Nb3Hf2C2N3 in C2/m, no. 12 was studied in r²SCAN, where its volume of the unit cell equals 228.1 Å³ and its number of atoms in the cell equals 20. Ni2Cu3 in I4/mmm was studied in SevenNet-l3i5 (machine-learned potential), where its volume of the unit cell (Z = 2) equals 113.2 Å³ and its volume per atom equals 11.32 Å³. antiperovskite AlLa3C was studied in PET-OMat-S (machine-learned potential), where its volume of the unit cell (5 atoms) equals 140.5 Å³ and its volume per atom equals 28.10 Å³. Within PET-OMat-S (machine-learned potential), Ga3PAsSb in P3m1, no. 156 is found to have a volume of the unit cell (6 atoms) of 148.9 Å³.